Compound & Symmetry & Functional & Remark & Total magnetic moment per atom [μB per atom] \\
\hline
rhombohedral scandium boride (ScB) & R$\bar{3}$m & r2SCAN+rVV10 & - & 0.00 \\
cubic Ti-Nb-Mo compound Ti$_{2}$NbMo & F$\bar{4}$3m & r²SCAN & - & 0.56 \\
V2Be3Si & P63/mmc & r²SCAN & - & 0.00 \\
orthorhombic Y-Ni-Pb compound Y$_{3}$Ni$_{6}$Pb$_{5}$ & Immm & r²SCAN & the magnetic order is undecided & 0.00 \\
tetragonal magnesium iron hydride (Mg$_{5}$Fe$_{3}$H$_{20}$) & I$\bar{4}$ & r²SCAN & - & 0.00 \\
half-Heusler NiZnSb & - & PBEsol & - & 0.00 \\
tetragonal tantalum manganese boride (Ta$_{2}$MnB$_{2}$) & P4/mbm & r²SCAN & - & 0.00 \\
triclinic bismuth vanadium sulfide (BiVS$_{2}$) & P$\bar{1}$ & r²SCAN & - & 0.00 \\